r2SCAN+D3(BJ) gives monoclinic Sb3GaS4Te2 in Cm, monoclinic a unit-cell volume (20 atoms) of 521.8 Å³ and a volume per atom of 26.09 Å³.
r2SCAN+rVV10 gives orthorhombic Rb2AgVS4 in Fddd, orthorhombic a unit-cell volume of 1756 Å³ and a number of formula units Z of 8.
r2SCAN+rVV10 predicts that monoclinic BiGa2AlSe6 in C2/c, monoclinic has a unit-cell volume (40 atoms) of 1140 Å³ and a volume per atom of 28.49 Å³.
r2SCAN+rVV10 predicts that triclinic C16H17ClN4OS in P-1, triclinic has a unit-cell volume of 824.0 Å³ and a number of formula units Z of 2.
r2SCAN+SOC gives monoclinic MgCd2Ge3As6 in C2, monoclinic a unit-cell volume of 601.9 Å³ and a number of formula units Z of 2.
r²SCAN predicts that spinel NiRh2S4 has a unit-cell volume of 902.4 Å³, a number of formula units Z of 8 and a volume per atom of 16.12 Å³.
DFT-LDA gives Ta5Mo in P-3m1 a unit-cell volume (6 atoms) of 101.2 Å³.
GGA-PBEsol predicts that rhombohedral CdZnSe2 in R3m, rhombohedral has a unit-cell volume (hexagonal axes) of 301.7 Å³ and a number of formula units Z of 3.
r2SCAN+D3(BJ) predicts that C16H24Cl2N2O4 in P-1 has a unit-cell volume of 406.0 Å³, a number of formula units Z of 1 and a volume per atom of 8.459 Å³.
r²SCAN gives orthorhombic Zr2ZnIn3 in Cmmm, orthorhombic a unit-cell volume (Z = 2) of 250.0 Å³.
GGA-PBEsol predicts that trigonal ScGaN2 in P-3m1, trigonal has a unit-cell volume of 123.8 Å³ and a number of formula units Z of 3.
r²SCAN predicts that wurtzite GaAs has a unit-cell volume of 91.58 Å³ and a number of formula units Z of 2.
GGA-PBEsol predicts that rhombohedral InHfS2 in R-3m, rhombohedral has a unit-cell volume (hexagonal axes) of 265.3 Å³ and a number of formula units Z of 3.
GGA-PBEsol predicts that Ta2WMoAl12 in Pmmm has a unit-cell volume of 244.4 Å³, a number of formula units Z of 1 and a volume per atom of 15.27 Å³.
r²SCAN predicts that trigonal B2NP in P3m1, trigonal has a unit-cell volume of 35.17 Å³ and a number of formula units Z of 1.
DFT-LDA predicts that Au5Sn in R32 has a unit-cell volume (hexagonal axes, 18 atoms) of 317.4 Å³.
r²SCAN gives trigonal HgGeTeO6 in P312, trigonal a unit-cell volume of 111.5 Å³, a number of formula units Z of 1 and a volume per atom of 12.39 Å³.
GGA-PBEsol predicts that monoclinic CoNi4Cu3 in P2/m, monoclinic has a unit-cell volume (Z = 1) of 85.72 Å³.
r2SCAN+rVV10 predicts that tetragonal CdFeSn in P4/nmm, tetragonal has a unit-cell volume of 118.9 Å³ and a number of atoms in the cell of 6.
r2SCAN+U predicts that Rb2FeO3 in P21/m has a unit-cell volume of 203.8 Å³ and a number of formula units Z of 2.
GFN1-xTB (tight binding) predicts that wurtzite Si0.5Ge0.5 has a unit-cell volume (4 atoms) of 92.63 Å³.
GGA-PBE predicts that BAlP2 in P-4m2 has a unit-cell volume of 64.06 Å³, a number of formula units Z of 1 and a volume per atom of 16.01 Å³.
r²SCAN predicts that K3PH6 in Cmc21 has a unit-cell volume of 747.2 Å³, a number of formula units Z of 4 and a volume per atom of 18.68 Å³.
GGA-PBE predicts that hexagonal LaIrSn in P-62m, hexagonal has a unit-cell volume of 210.2 Å³ and a number of atoms in the cell of 9.